Computed values

crystal, symmetry, method, result
Au1 Bi2 Pd9, "P4/mmm, No. 123", r2SCAN meta-GGA, "electrons per atom (filled shells, Bi 6p) 2.9; band centre from the Fermi level (filled shells, Bi 6p) -4.48 eV"
Ru3 Ti4 Zn1, "Pmmm, No. 47", r2SCAN meta-GGA, "electrons per atom (filled shells, Ti 3d) 2.9; band centre from the Fermi level (filled shells, Ti 3d) -2.37 eV; electrons per atom (filled shells, Ru 4d) 7.4; band centre from the Fermi level (filled shells, Ru 4d) -2.98 eV; electrons per atom (filled shells, Zn 3d) 9.9; band centre from the Fermi level (filled shells, Zn 3d) -7.46 eV"
Nb1 Ru4 Sn3, "I4/mmm, No. 139", r2SCAN meta-GGA, "electrons per atom (filled shells, Sn 5p) 2.5; band centre from the Fermi level (filled shells, Sn 5p) -4.83 eV"
Cu1 Rh1, "P4/nmm, No. 129", r2SCAN meta-GGA, "electrons per atom (filled shells, Rh 4d) 8.3; band centre from the Fermi level (filled shells, Rh 4d) -2.97 eV; electrons per atom (filled shells, Cu 3d) 9.7; band centre from the Fermi level (filled shells, Cu 3d) -2.73 eV"
N3 Sn1 Y4, "P6₃/mmc, No. 194", r2SCAN meta-GGA, "electrons per atom (filled shells, Y 4d) 1.6; band centre from the Fermi level (filled shells, Y 4d) -3.21 eV; electrons per atom (filled shells, Sn 5s) 1.5; band centre from the Fermi level (filled shells, Sn 5s) -7.35 eV; electrons per atom (filled shells, Sn 5p) 2.8; band centre from the Fermi level (filled shells, Sn 5p) -2.39 eV"
Lu1 P2 S6 Tl1, "P2₁, No. 4", r2SCAN meta-GGA, "electrons per atom (filled shells, Tl 6s) 2.0; band centre from the valence band top (filled shells, Tl 6s) -3.71 eV; electrons per atom (filled shells, Tl 6p) 0.8; electrons per atom (filled shells, Lu 5d) 1.8; electrons per atom (filled shells, Lu 4f) 14; band centre from the valence band top (filled shells, Lu 4f) -4.57 eV"
Cl4 F2 Rb3 Ti1, "I4/mmm, No. 139", r2SCAN+U+rVV10, "electrons per atom (filled shells, Rb 4p) 6.0; band centre from the valence band top (filled shells, Rb 4p) -10.59 eV; electrons per atom (filled shells, Ti 3d) 2.1; band centre from the valence band top (filled shells, Ti 3d) -2.69 eV; electrons per atom (filled shells, Cl 3p) 5.7; band centre from the valence band top (filled shells, Cl 3p) -2.98 eV"
Ca1 Co1 Fe1 La1 O6, "Pc, No. 7", r2SCAN+U, "electrons per atom (filled shells, Fe 3d) 5.6; band centre from the valence band top (filled shells, Fe 3d) -6.01 eV; electrons per atom (filled shells, O 2p) 5.0; band centre from the valence band top (filled shells, O 2p) -2.80 eV"
YNiRhGe2, P4/nmm, r2SCAN meta-GGA, "electrons per atom (filled shells, Ge 4s) 1.4; band centre from the Fermi level (filled shells, Ge 4s) -9.34 eV; electrons per atom (filled shells, Ge 4p) 2.9; band centre from the Fermi level (filled shells, Ge 4p) -3.72 eV"
Ge2 Pd1 Si1 Sr1, "I4mm, No. 107", r2SCAN meta-GGA, "electrons per atom (filled shells, Pd 4d) 9.3; band centre from the Fermi level (filled shells, Pd 4d) -3.89 eV; electrons per atom (filled shells, Ge 4s) 1.6; band centre from the Fermi level (filled shells, Ge 4s) -8.27 eV; electrons per atom (filled shells, Ge 4p) 2.8; band centre from the Fermi level (filled shells, Ge 4p) -3.39 eV"
ScTc2Be9, P63/mmc, r2SCAN meta-GGA, "electrons per atom (filled shells, Sc 3d) 1.8; band centre from the Fermi level (filled shells, Sc 3d) -2.31 eV; electrons per atom (filled shells, Tc 4d) 5.9; band centre from the Fermi level (filled shells, Tc 4d) -2.86 eV"
Pd6 Sr1 Zr1, "P4/mmm, No. 123", r2SCAN meta-GGA, "electrons per atom (filled shells, Zr 4d) 2.7; band centre from the Fermi level (filled shells, Zr 4d) -3.10 eV; electrons per atom (filled shells, Pd 4d) 9.4; band centre from the Fermi level (filled shells, Pd 4d) -2.59 eV"
Bi1 La4 S2 Te1, "Imma, No. 74", r2SCAN+rVV10, "electrons per atom (filled shells, La 5d) 2.1; electrons per atom (filled shells, La 4f) 0.2; band centre from the Fermi level (filled shells, La 4f) -2.15 eV; electrons per atom (filled shells, Bi 6s) 1.5; band centre from the Fermi level (filled shells, Bi 6s) -10.75 eV; electrons per atom (filled shells, Bi 6p) 3.6"
Cl5 Pu2 Rb1, "I4/mcm, No. 140", r2SCAN+U, "electrons per atom (filled shells, Cl 3p) 5.4; band centre from the valence band top (filled shells, Cl 3p) -5.77 eV"
Al2 Mg1 Pd2 Sc1, "P3̄m1, No. 164", r2SCAN meta-GGA, "electrons per atom (filled shells, Sc 3d) 1.8; band centre from the Fermi level (filled shells, Sc 3d) -1.97 eV; electrons per atom (filled shells, Pd 4d) 9.4; band centre from the Fermi level (filled shells, Pd 4d) -3.73 eV; electrons per atom (filled shells, Al 3p) 2.5; band centre from the Fermi level (filled shells, Al 3p) -2.87 eV"
Au2 Ba6 Pd1 Rh1, "R3, No. 146", r2SCAN meta-GGA, "electrons per atom (filled shells, Au 5d) 9.9; band centre from the Fermi level (filled shells, Au 5d) -4.73 eV"